Calculated properties

Within WC, half-Heusler ScNiSb (remark: doubtful: the gap is so narrow that the bands may be inverted) is found to have a m_e* of 0.82 mₑ. Sr2HgO3 (Amm2) was studied in r²SCAN, where its calculated bandgap equals 2.55 eV. Within PET-OMAD-S (machine-learned potential), L12 LiAl3 is found to have a Voigt-Reuss-Hill Poisson ratio ν_VRH of 0.215, a speed of sound (longitudinal, polycrystalline) of 7.115 km/s, a transverse wave speed c_T in a polycrystalline solid of 4.285 km/s and a Debye temperature (elastic) of 560.0 K. Within r²SCAN, LiAuGe (P63/mmc) (remark: without LO-TO splitting) is found to have a highest Γ-point phonon frequency of 331 1/cm. Within PBEsol, Al3PSb2 (I-4m2) is found to have an elastic modulus C33 of 89.99 GPa, an elastic modulus C44 of 40.63 GPa, a Voigt-Reuss-Hill Poisson ratio ν_VRH of 0.278, a Vickers hardness (empirical model) of 4.906 GPa, a speed of sound (longitudinal, polycrystalline) of 5.292 km/s and a transverse wave speed c_T in a polycrystalline solid of 2.935 km/s. LaRuSi2 (P21/m) was studied in r²SCAN, where its crystallographic density D_x equals 6.42 g cm⁻³, its formation energy ΔE_cp relative to the most competing phases equals -28 meV/atom, its atomisation energy per atom equals 5.77 eV per atom and its D(E_F) equals 0.42 per eV per atom. CrB-type CaSi (Cmcm) was studied in PBEsol, where its softest optical mode frequency at q = 0 (negative if unstable) equals 150.9 1/cm, its e-ph coupling constant equals 0.257 and its electron mean free path at 300 K equals 8.545 nm. Within HSE06@PBE, Li2ZrN2 (P-3m1) is found to have a calculated bandgap of 2.99 eV.